formula; symmetry; theory; valence-band separation Ev1 − Ev2 within the VBM spin channel [eV]
NaUI4Cl2; C2; r2SCAN+U; 0.01
Ca2EuV2O8; R-3m; r2SCAN; 0.00
farringtonite-type Co3(PO4)2; P2_1/c, monoclinic; r2SCAN+U; 0.00
BaBiCoO4; P-1; r2SCAN+U; 0.11
Tl2FeF5; P4/mmm; r2SCAN+U; 0.22
ErMo(CN)8·4H2O; P4/nmm, tetragonal; r2SCAN+rVV10; 0.90
K2AuU2Se6; C2/m; r2SCAN+rVV10; 0.28
Cs2SrCuCl6; I4/mmm, tetragonal; r2SCAN+rVV10; 0.36
K6MnS4; P6_3mc, hexagonal; r2SCAN+rVV10; 0.00
Ba2BiRuO6; Fm-3m; r2SCAN; 0.01
Na6MnSe4; P6_3mc, hexagonal; r2SCAN+rVV10; 0.00
Tl2TcBr6; Fm-3m, cubic; r2SCAN+rVV10; 0.00
CrV2MoO6; R3, rhombohedral; r2SCAN+U; 0.00
NiGa2MoO6; C2/c, monoclinic; r2SCAN+U; 0.01
Na2SrOsO5; Immm, orthorhombic; r2SCAN; 0.01
Na2NbF6; P4_2/mnm, tetragonal; r2SCAN; 0.00
C3H7FeN2O2S; P-1, triclinic; r2SCAN+rVV10; 0.38
MgMnP2O7; P-1, triclinic; r2SCAN+U; 0.00
GdAt3; R-3, rhombohedral; r2SCAN+rVV10; 0.00
CsCuPdF5; Imma, orthorhombic; r2SCAN; 0.42